* SnZrF6 (space group P2/c, no. 13), holes: r²SCAN with spin–orbit coupling (S²σ/τ)_max at T = 300 K subject to abs(S) ≥ 100 μV/K 6.9 ×10¹⁰ W/(m K² s)
* SrSnTe2 (space group P4/mmm), electrons: r²SCAN with spin–orbit coupling (remark: The undoped crystal's own electrons and holes change the coefficient by 10 μV/K or more up to 10¹⁸ per cm³ at 600 K and up to 10¹⁹ at 900 K, and the second set's often at heavier doping and lower temperature too. Those values hang on the gap, and on giving electrons and holes the same relaxation time. r2SCAN usually makes a gap too narrow. HSE06 gives these bands a gap of 0.50 eV) max. power factor/τ (T = 300 K) 24 ×10¹⁰ W/(m K² s), max. power factor/τ (T = 600 K) 84 ×10¹⁰ W/(m K² s), max. power factor/τ (T = 900 K) 160 ×10¹⁰ W/(m K² s)
* BaSr2P2O8 (space group R-3m, no. 166), electron transport: HSE06 with spin–orbit coupling (S²σ/τ)_max at T = 300 K subject to abs(S) ≥ 100 μV/K 11 ×10¹⁰ W/(m K² s)
* ordered Ga0.75Al0.25P (space group I-42m, no. 121), electron transport: r²SCAN with spin–orbit coupling max. power factor/τ (T = 300 K) 14 ×10¹⁰ W/(m K² s), max. power factor/τ (T = 600 K) 42 ×10¹⁰ W/(m K² s), max. power factor/τ (T = 900 K) 89 ×10¹⁰ W/(m K² s)
* In5Bi3S12 (space group C2/m, no. 12), holes: HSE06 with spin–orbit coupling max. power factor/τ (T = 300 K) 5.6 ×10¹⁰ W/(m K² s), max. power factor/τ (T = 600 K) 7.2 ×10¹⁰ W/(m K² s), max. power factor/τ (T = 900 K) 8.2 ×10¹⁰ W/(m K² s)
* NH4In(HPO3)2 (space group P63mc), holes: r²SCAN with spin–orbit coupling max. power factor/τ (T = 300 K) 8.2 ×10¹⁰ W/(m K² s), max. power factor/τ (T = 600 K) 14 ×10¹⁰ W/(m K² s), max. power factor/τ (T = 900 K) 16 ×10¹⁰ W/(m K² s)
* ZrPdSr2O6 (space group P2_1/c, no. 14), electron transport: r²SCAN with spin–orbit coupling max. power factor/τ (T = 300 K) 36 ×10¹⁰ W/(m K² s), max. power factor/τ (T = 600 K) 66 ×10¹⁰ W/(m K² s), max. power factor/τ (T = 900 K) 90 ×10¹⁰ W/(m K² s)
* CrAg2O4 (space group Fd-3m, no. 227), electron transport: r²SCAN with spin–orbit coupling (remark: The undoped crystal's own electrons and holes change the coefficient by 10 μV/K or more up to 10¹⁸ per cm³ at 900 K, and the second set's often at heavier doping and lower temperature too. Those values hang on the gap, and on giving electrons and holes the same relaxation time. r2SCAN usually makes a gap too narrow. HSE06 gives these bands a gap of 2.42 eV) max. power factor/τ (T = 300 K) 34 ×10¹⁰ W/(m K² s), max. power factor/τ (T = 600 K) 51 ×10¹⁰ W/(m K² s), max. power factor/τ (T = 900 K) 51 ×10¹⁰ W/(m K² s)
* SnZnAsP (space group I2_12_12_1, no. 24), holes: HSE06 with spin–orbit coupling max. power factor/τ (T = 300 K) 9.7 ×10¹⁰ W/(m K² s), max. power factor/τ (T = 600 K) 34 ×10¹⁰ W/(m K² s), max. power factor/τ (T = 900 K) 65 ×10¹⁰ W/(m K² s)
* Ta2Ca4O9 (space group P-3c1, no. 165), holes: r²SCAN with spin–orbit coupling (remark: The holes are so heavy that they may hop rather than move in bands, which the calculation assumes) max. power factor/τ (T = 300 K) 4.5 ×10¹⁰ W/(m K² s), max. power factor/τ (T = 600 K) 3.4 ×10¹⁰ W/(m K² s)
* LuAsSe (space group Pnma, no. 62), electron transport: r²SCAN with spin–orbit coupling (remark: The undoped crystal's own electrons and holes change the coefficient by 10 μV/K or more up to 10¹⁹ per cm³ at 300 K, up to 10²⁰ at 600 K and up to 10²⁰ at 900 K, and the second set's often at heavier doping and lower temperature too. Those values hang on the gap, and on giving electrons and holes the same relaxation time. r2SCAN usually makes a gap too narrow) max. power factor/τ (T = 300 K) 43 ×10¹⁰ W/(m K² s), max. power factor/τ (T = 600 K) 78 ×10¹⁰ W/(m K² s), max. power factor/τ (T = 900 K) 120 ×10¹⁰ W/(m K² s)
* As2Se3 (space group C2/m), electrons: r²SCAN with spin–orbit coupling (remark: The undoped crystal's own electrons and holes change the coefficient by 10 μV/K or more up to 10¹⁹ per cm³ at 900 K, and the second set's often at heavier doping and lower temperature too. Those values hang on the gap, and on giving electrons and holes the same relaxation time. r2SCAN usually makes a gap too narrow. HSE06 gives these bands a gap of 1.03 eV) (S²σ/τ)_max at T = 600 K subject to abs(S) ≥ 100 μV/K 25 ×10¹⁰ W/(m K² s)